Computed values

r2SCAN meta-GGA run on TmIr2P2 (P4/nmm) finished: volume per atom = 15.8 Å3/atom
Boltzmann equation in PET-MAD, on a structure that the potential relaxed and DFT didn't run on SrAs (P-62m), temperature: 300, grain: 50 finished: coherence fraction κ_C/κ_L at room temperature (MLIP, BTE) = 7 %, Γ_4ph/Γ_total of heat-carrying modes (300 K, BTE, ML potential) = 7 %, cutoff MFP giving half of the total lattice thermal conductivity at room temperature by the BTE with a machine-learned force field = 21.5 nm, average lattice thermal conductivity at room temperature for a grain size of 50 nm (BTE, machine-learning potential) = 2.21 W/m·K
r2SCAN+U run on KNaV2Cl6 (P312) finished: ρ = 2.53 g/cc
PET-OMAD-S (machine-learned potential) run on elpasolite Cs2NaInF6 finished: longitudinal wave velocity of the polycrystalline aggregate = 3.614 km/s, isotropic aggregate V_S = 2.031 km/s, Debye temperature derived from elastic moduli = 259.1 K